Calculated properties

| Compound | Symmetry | Case | Theory | Remark | Result |
|---|---|---|---|---|---|
| SmBi₂O₄I | P4/mmm | - | r2SCAN | 4f levels left out | calculated band gap 1.69 eV |
| Mn-Al compound Mn₃Al₅ | I4/mmm | - | r2SCAN | - | first-neighbor distance r(Mn–Al) 2.63 angstrom |
| CaTiSb (calcium titanium antimonide) | P4/nmm | - | r2SCAN | - | electronic density of states N(EF) with SO coupling 0.15 per eV per atom |
| MgCdZn₂Te₄ (magnesium cadmium zinc telluride) | P4̄2m | - | HSE06 | - | calculated band gap 2.14 eV |
| Zr₂Pd₂Cu₂InAl | P4̄m2 | - | r2SCAN | - | spectral position of the reflectivity minimum 420 nm; minimum reflectance of the dip 37 % |
| Sc-Fe-Ga compound Sc₈FeGa₃ | P6₃mc | - | r2SCAN | - | per-atom electron population of the occupied Ga(4p) states 2.9; DOS-weighted average of E − EF over occupied Ga 4p states -1.81 eV |
| potassium cadmium trichloride | Pnma | - | r²SCAN+rVV10 | - | conduction-band effective mass along b 0.38 m_0; electron m* (∥ c) 0.48 m_0; effective electron mass in the a direction 0.49 m_0 |
| V-Fe compound V₁₃Fe₂ | P1̄ | - | r2SCAN | - | crystal density 6.68 g/cm3 |
| β-gallia | - | C_O-Be_Ga associate | PBE0 | - | charge-state transition level (+3/+1) referenced to the VBM 3.33 eV; charge-state transition level (+1/-1) referenced to the VBM 3.58 eV; charge-state transition level (-1/-2) referenced to the VBM 4.52 eV |
| Hf-Nb-Mo compound HfNb₂Mo₃ | P4/mmm | - | r²SCAN+SOC | - | cell volume per atom 17.1 Å3/atom |
| YRh₅As₂ (yttrium rhodium arsenide) | Immm | - | r2SCAN | - | Im ε_inter at ħω = 3 eV 13; Im ε_inter at ħω = 5 eV 7.8 |
| SrCo₄B₄ (strontium cobalt boride) | P4₂/n | - | r2SCAN | - | principal EFG component Vzz at the Sr site 12.4 ×10²¹ V/m²; EFG asymmetry parameter η at the Sr site 0.00; modulus of the strontium nuclear quadrupole coupling e²Qq/h 91.6 MHz; Sr NQR frequency ν_NQR (highest line) 15.3 MHz; principal EFG component Vzz at the Co site 1.35 ×10²¹ V/m²; EFG asymmetry parameter η at the Co site 0.48 |
| sulvanite Cu3NbSe4 | P-43m | (100) surface | r2SCAN | - | E_surf 0.46 J m-2 |
| CaPd₂F₆ (calcium palladium fluoride) | C2/c | free carriers (electrons) | r²SCAN + spin-orbit coupling | The undoped crystal's own electrons and holes change the coefficient by 10 μV/K or more up to 10¹⁸ per cm³ at 600 K and up to 10¹⁹ at 900 K, and the second set's often at heavier doping and lower temperature too. Those values, of which some even have their sign reversed, hang on the gap, and on giving electrons and holes the same relaxation time. r2SCAN usually makes a gap too narrow. HSE06 gives these bands a gap of 2.71 eV | Seebeck coefficient (1e+18 cm⁻³ doping, 600 K) -766 uV/K; Seebeck coefficient (1e+19 cm⁻³ doping, 600 K) -581 uV/K; Seebeck coefficient (1e+20 cm⁻³ doping, 600 K) -383 uV/K; Seebeck coefficient (1e+21 cm⁻³ doping, 600 K) -189 uV/K |
| AlScN (86.7% Al) | P6₃mc | chemically disordered alloy | HSE06 | - | calculated band gap 5.32 eV |
| NaTlPb₂Cl₆ (sodium thallium lead chloride) | R3 | - | r²SCAN+rVV10 | - | per-atom electron population of the occupied Cl(3p) states 5.5; normalized first moment of the occupied Cl 3p projected density of states about the VBM -2.04 eV |
| Te3Cl2 | P21/c | - | r²SCAN+rVV10 | - | first-neighbor distance r(Te–Cl) 2.53 angstrom; dNN(Te–Te) 2.68 angstrom |
| Ag3SnP7 | P21/m | electrons | HSE06 + spin-orbit coupling | - | maximum power factor per unit relaxation time (PF/τ) at 300 K 9.9 ×10¹⁰ W/(m K² s); maximum power factor per unit relaxation time (PF/τ) at 600 K 25 ×10¹⁰ W/(m K² s); maximum power factor per unit relaxation time (PF/τ) at 900 K 38 ×10¹⁰ W/(m K² s) |
| WMnAs2 | Pmn21 | - | r2SCAN | - | N(EF) 0.27 per eV per atom |
| Sr-Li-Mg-In compound Sr₆LiMgIn₄ | C2/m | uniaxial [100] strain of -1.5% | r2SCAN | - | length of lattice vector a 11.44 angstrom; lattice parameter b 8.162 angstrom; lattice constant c 9.206 angstrom; crystal density 4.129 g/cm3; ⟨dNN⟩ 3.489 angstrom; shortest In nearest-neighbour distance 3.462 angstrom |
| NdSe(100) grown on Na₂O(110) | - | - | r²SCAN+rVV10 | - | closest atomic contact across the interface 2.17 angstrom; interfacial dipole energy 1.09 eV |
| non-crystalline SnO₂-ZnO-MgO-Ga₂O₃ (molar ratio 33.5:32.4:25.9:8.1) | - | - | r²SCAN+rVV10 | a learned potential made the glass; this method failed its lab check; its conductivities tend to be low | κAF at 300 K 0.845 W/m-K; thermal diffusivity D at T = 300 K 0.324 mm²/s |
| Ni₂FeNbO₆ (nickel iron niobium oxide) | R3 | - | r²SCAN+U | - | m*_DOS (electrons) 33 m_0; electron effective density of states (Nc) at 300 K 4.7e+21 cm⁻³; ΔE to next CB (same spin) 0.00 eV; effective hole mass 6.2 m_0; hole DOS effective mass 11 m_0; hole effective density of states (Nv) at 300 K 9.7e+20 cm⁻³ |
| Ba-Sr compound Ba₅Sr₂₄ | R3m | - | r2SCAN | - | degree of spin polarisation at the Fermi energy 2 % |